Simulation summary

a model fitted to full electron-phonon transport (PBEsol, on bands fitted to HSE06's, with spin-orbit coupling) run on Zn2TeSe (space group P-4m2) finished: maximum n-type power factor (direction-averaged, from a model fitted to full matrix elements) = 7.0 μW/(cm K²)
a model fitted to full electron-phonon transport (PBEsol, on bands fitted to HSE06's) run on rhombohedral ordered In₁.₅Ga₀.₅O₃ (space group R3̄) finished: maximum n-type power factor (direction-averaged, from a model fitted to full matrix elements) = 5.5 μW/(cm K²)
a model fitted to full electron-phonon transport (PBEsol, on bands fitted to HSE06's, with spin-orbit coupling) run on rhombohedral TlYS₂ (space group R3̄m), carriers: both finished: maximum n-type power factor (direction-averaged, from a model fitted to full matrix elements) = 5.7 μW/(cm K²)